Simulation summary

rubidium copper hydride (RbCuH2) in #227 by HSE06 → calculated band gap Eg 3.63 eV
LaAu7Ga5 in Imm2 by r2SCAN → calculated band gap Eg 0.00 eV
barium vanadium oxide (BaV4O9) in #13 by HSE06 → calculated band gap Eg 2.55 eV
AlCu in Cm by PBEsol → calculated band gap Eg 0.00 eV [experiment: AlCu (C2/m): band gap = 0 eV (metallic, no gap)]
Sc-Ta-Pt-Sn compound ScTaPt2Sn2 in #31 by r2SCAN → calculated band gap Eg 0.79 eV
rubidium bismuth zinc oxide (RbBiZnO3) in #11 by HSE06 → calculated band gap Eg 3.36 eV
Sm2Mo3O12 in C2/c by HSE06 (remark: 4f levels left out) → calculated band gap Eg 4.77 eV
magnesium manganese selenide (MgMnSe2) in #115, under 3 GPa by HSE06 → calculated band gap Eg 2.45 eV
IrPdGa2 in P4/mmm by r2SCAN → calculated band gap Eg 0.00 eV
lead(II) oxide in #62 by DD-r2SCANH+SOC → calculated band gap Eg 2.78 eV [experiment: PbO (phase not stated): band gap = 1.9 eV (298 K)]
hafnium gallium nitride (Hf3GaN) in #63 by HISS → calculated band gap Eg 0.00 eV
rubidium thallium nickel fluoride (Rb2TlNi2F7) in #139 by r2SCAN+U → calculated band gap Eg 4.09 eV
strontium vanadium oxide (SrV3O9) in #20 by r2SCAN → calculated band gap Eg 0.78 eV
rubidium lead neptunium chloride (RbPbNpCl6) in #163 by r2SCAN+rVV10 → calculated band gap Eg 1.90 eV
scandium indium vanadium oxide (ScIn2VO6) in #146 by HSE06 → calculated band gap Eg 2.53 eV
Cu2CdGeTeS3 in #8 by HSE06 → calculated band gap Eg 1.20 eV